Computed values

## monoclinic CdSnSbP in Cc
r²SCAN+rVV10 results
calculated density: 5.41 g/cc
E_hull (compound itself excluded from the hull): 20 meV/atom
cohesive energy (E_coh): 2.86 eV/atom

## monoclinic Co4Al5Si in C2/m
r2SCAN results
interband ε2 at 0.5 eV: 60
interband ε2 at 0.75 eV: 37
interband ε2 at 1 eV: 32
interband ε2 at 1.25 eV: 24
interband ε2 at 1.5 eV: 17
interband ε2 at 2 eV: 10

## tetragonal SrCo4Si6 in I-42m
r2SCAN results
remark: metallic, and in good metals electrons carry most of the heat
bulk-to-shear modulus ratio: 2.13
longitudinal elastic wave velocity (vl): 6.80 km/s
transverse acoustic velocity: 3.65 km/s
average sound speed v_avg: 4.08 km/s
Debye temp.: 503 K
amorphous limit of the lattice thermal conductivity: 1.3 W/(m K)

## monoclinic IrPt3Ge4 in Pm, Mössbauer signal from 193Ir nuclei
r2SCAN results
isomer shift (IS) at the Ir site relative to Ir metal: -0.86 mm/s